formula	symmetry	functional	remark	result
Al₄PdFe₃	P2/m	DFT (r2SCAN)	-	elastic tensor component C11 247 GPa; elastic tensor component C12 111 GPa; elastic tensor component C13 43.5 GPa; elastic tensor component C22 169 GPa; elastic tensor component C23 107 GPa; elastic tensor component C33 260 GPa
scandium(III) oxide	R-3	DFT (r2SCAN)	-	elastic tensor component C15 3.0 GPa
Sr2PtO4	Pbam	DFT (r2SCAN)	-	elastic tensor component C11 164 GPa; elastic tensor component C12 97.5 GPa; elastic tensor component C13 48.1 GPa; elastic tensor component C22 158 GPa; elastic tensor component C23 71.7 GPa; elastic tensor component C33 255 GPa
Ga₅InMg₇	Imm2	DFT (r2SCAN)	-	elastic tensor component C44 19.2 GPa; elastic tensor component C55 14.7 GPa; elastic tensor component C66 13.1 GPa
MnGdCsO₃	Cmcm	r2SCAN+U	elastically unstable	elastic tensor component C44 -2.8 GPa; elastic tensor component C55 51.5 GPa; elastic tensor component C66 10.5 GPa
Mg₃Sr₄	I4/mmm	DFT (r2SCAN)	-	elastic tensor component C11 29.1 GPa; elastic tensor component C12 9.5 GPa; elastic tensor component C13 13.7 GPa; elastic tensor component C33 27.2 GPa; elastic tensor component C44 13.8 GPa; elastic tensor component C66 14.6 GPa
Al₃RhY₃Ge₂	P-62m	DFT (r2SCAN)	-	elastic tensor component C11 171 GPa; elastic tensor component C12 51.8 GPa; elastic tensor component C13 65.1 GPa; elastic tensor component C33 200 GPa; elastic tensor component C44 98.6 GPa
LaCaNaF₆	P3	DFT (r2SCAN)	-	elastic tensor component C15 1.6 GPa
CoMg₂LaSr	P4/mmm	DFT (r2SCAN)	-	elastic tensor component C11 68.9 GPa; elastic tensor component C12 5.3 GPa; elastic tensor component C13 15.9 GPa; elastic tensor component C33 109 GPa; elastic tensor component C44 21.4 GPa; elastic tensor component C66 12.5 GPa
YNi2Pt3	P6/mmm	DFT (r2SCAN)	-	elastic tensor component C11 313 GPa; elastic tensor component C12 147 GPa; elastic tensor component C13 129 GPa; elastic tensor component C33 332 GPa; elastic tensor component C44 76.2 GPa
Mo₆Fe₄Zn₃O₂₄	P-1	r2SCAN+U	-	elastic tensor component C24 8.5 GPa; elastic tensor component C25 -2.9 GPa; elastic tensor component C26 4.3 GPa; elastic tensor component C34 6.3 GPa; elastic tensor component C35 -0.8 GPa; elastic tensor component C36 5.4 GPa
Al₅Ru₂La	Immm	DFT (r2SCAN)	-	elastic tensor component C11 125 GPa; elastic tensor component C12 87.0 GPa; elastic tensor component C13 53.9 GPa; elastic tensor component C22 170 GPa; elastic tensor component C23 87.0 GPa; elastic tensor component C33 118 GPa